Task: estimate the DFT (r2SCAN) result for Fe2IrGa in F-43m.
Answer: ρ_calc 12 g cm⁻³

Task: estimate the DFT (r2SCAN) result for Y2AlSi in #11.
Answer: cell volume per atom 24 Å^3/atom

Q: What does DFT (r2SCAN) give for RbLuO2 in #166 (at a temperature of 300 K)?
A: The cubic anharmonic force as a percentage of the harmonic force at classical thermal displacements is 18, the four-phonon percentage of the total scattering rate of heat-carrying phonons is 13 and the percentage contribution of tunneling to thermal conductivity is 2.

Task: estimate the r2SCAN+rVV10 result for K2C6O4Br2·2H2O in #14.
Answer: shear modulus μ 11.8 GPa, elastic modulus 30.5 GPa, Poisson ratio (ν) 0.29, ρ_calc 2.64 g cm⁻³, bulk modulus under hydrostatic loading 21.5 GPa and universal anisotropy index (5G_V/GR + KV/KR − 6) 0.83